DFT (r2SCAN) run on Mg3SrSi2 (C2/m), at 600 K finished: cubic force at classical thermal amplitudes (% of harmonic) = 29, 4ph percentage of the scattering rate of heat-carrying modes = 9, percentage contribution of tunneling to thermal conductivity = 27
DFT (r2SCAN) run on La2O5C (C2/c), at 300 K finished: cubic force at classical thermal amplitudes (% of harmonic) = 13
DFT (r2SCAN) run on RhCuSiS4 (Imma), at 600 K finished: cubic force at classical thermal amplitudes (% of harmonic) = 20, 4ph percentage of the scattering rate of heat-carrying modes = 11, percentage contribution of tunneling to thermal conductivity = 5
DFT (r2SCAN) run on Y3Mg2TiS8 (R-3m), at 600 K finished: cubic force at classical thermal amplitudes (% of harmonic) = 27, 4ph percentage of the scattering rate of heat-carrying modes = 12, percentage contribution of tunneling to thermal conductivity = 9